DFT results

DFT-PBEsol run on Pb₂LaNbO₆ (lead lanthanum niobium oxide) [C2/m] finished: isotropic aggregate VS = 2.099 km s⁻¹, θD from the mean sound velocity = 283.2 K
r2SCAN+rVV10 run on BaSrMgP₂ (barium strontium magnesium phosphide) [Cmc2₁], at T = 600 K finished: lattice thermal conductivity (κl) along [100] = 2.2 W/(m K), lattice thermal conductivity along the b axis = 1.2 W/(m K), c-axis lattice thermal conductivity = 1.5 W/(m K)
r2SCAN+rVV10 run on non-crystalline TiO₂/La₂O₃-doped HfO₂ (14.9 mol% TiO₂ and 6.4 mol% La₂O₃) (remark: a learned potential made the glass) finished: density d = 8.30 g/cm3
r2SCAN+rVV10 run on C₁₀H₈CoN₂O₆V₂ [P1̄] finished: calculated band gap Eg = 1.48 eV
DFT-HSE06 run on β-Si₃N₄, Al_Si-Mg_Si complex (remark: shallow levels aren't counted) finished: lowest stable q = -3 e
DFT-r2SCAN run on (011) intermetallic TaVW surface [Imma], terminated by Ta over W and, on the other side, terminated by V₂W over Ta finished: surface energy averaged over both terminations = 3.50 J/m², mean direction-averaged surface stress (tensile positive) = 3.8 N/m
r2SCAN+rVV10 run on Tl₆SBr₄ [P4/mnc] finished: 1D u_rms(Tl) at 298 K = 0.172 angstrom, 1D u_rms(S) at 298 K = 0.133 angstrom, 1D u_rms(Br) at 298 K = 0.172 angstrom
r2SCAN with HSE06 band edges run on θ-Al₂O₃ [C2/m], Si_Al, 4i site at (0.09, 0, 0.3) (remark: further charges may be stable) finished: N_unpaired (q = +1) = 0.00, N_unpaired (q = 0) = 1